DFT results

formula; space group; method; remark; result
Ac4N2Se3; C2/m, #12; DFT-HSE06; doubtful: it relaxed to a cell whose proportions differ from the given one's by over 8%; "unit cell volume 536.1 Å³; number of formula units Z 2; volume per atom 29.79 Å³"
In4Sb3Se; Pmm2, #25; DFT (LDA); -; "unit-cell volume 210.7 Å³; number of formula units Z 1"
Zr8Ga3Ge11BiTe; Amm2; DFT-r2SCAN; -; "volume of the unit cell 916.8 Å³; number of atoms in the cell 48"
AlB2InN4; Pm, #6; PET-OMat-S (machine-learned potential); -; "cell volume 83.77 Å³; number of formula units Z 1"
oldhamite (calcium sulphide); -; DFT-r2SCAN; -; volume of the unit cell (Z = 4) 185.6 Å³
As6Hf4PbSn; I-42m, #121; SevenNet-l3i5 (machine-learned potential); -; unit cell volume (24 atoms) 486.2 Å³
CuHfMgO4; Imma, #74; DFT-r2SCAN; -; conventional cell volume (28 atoms) 319.9 Å³
CdNa2Se2; I-42d, #122; r²SCAN+rVV10; -; "volume of the unit cell 509.8 Å³; number of formula units Z 4"
AlGaSTe; P3m1, #156; DFT (LDA); -; "volume of the unit cell 100.2 Å³; number of formula units Z 1; volume per atom 25.05 Å³"
CuZn23Mo7TcN32; Cm; r²SCANh; -; "unit-cell volume 1540 Å³; number of atoms in the cell 128; volume per atom 12.03 Å³"
Al2Cl2O5Sr3; P212121, #19; DFT-r2SCAN; -; "cell volume V 836.2 Å³; number of formula units Z 4"
O8TeZr3; P21/c, #14; DFT-r2SCAN; -; "volume of the unit cell 605.8 Å³; number of atoms in the cell 48"
KNaN2Cl; C2/m; PET-MAD-S 1.6 (machine-learned potential); -; volume of the unit cell (20 atoms) 398.3 Å³
ordered Sn0.5Ge0.5O2; Pmn21, #31; CHGNet 0.3.0 (machine-learned potential); -; "conventional cell volume 133.8 Å³; number of atoms in the cell 12; volume per atom 11.15 Å³"
CoSCl8; P1; DFT-r2SCAN; -; "volume of the unit cell (Z = 4) 1029 Å³; volume per atom 25.73 Å³"
Ga2SiN3; Pnnm; DFT-r2SCAN; -; "cell volume 276.7 Å³; number of atoms in the cell 24"
BrCl2Gd; C2/m, #12; r²SCAN+rVV10; -; "unit-cell volume 517.0 Å³; number of atoms in the cell 16"
FNS; P-421c, #114; HSE06+D3(BJ); -; "unit cell volume (24 atoms) 355.4 Å³; volume per atom 14.81 Å³"
ClCsF2Hg; I4/mcm, #140; DFT-r2SCAN; -; cell volume (Z = 4) 471.8 Å³
CHf2S2Ti; R-3m, #166; DFT-r2SCAN; -; "unit cell volume (hexagonal axes) 267.7 Å³; number of atoms in the cell 18"
HfN4Sc5; C2/m, #12; DFT-r2SCAN; -; "cell volume (20 atoms) 279.6 Å³; volume per atom 13.98 Å³"
Al6BInN8; P3m1, #156; DFT-PBEsol; -; "unit cell volume 167.9 Å³; number of formula units Z 1"
zinc metavanadate; C2/m, #12; CHGNet 0.3.0 (machine-learned potential); -; "volume of the conventional unit cell 243.9 Å³; number of atoms in the cell 18"
wurtzite MgS; P63mc; DFT-r2SCAN; -; "volume of the conventional unit cell 90.31 Å³; number of atoms in the cell 4"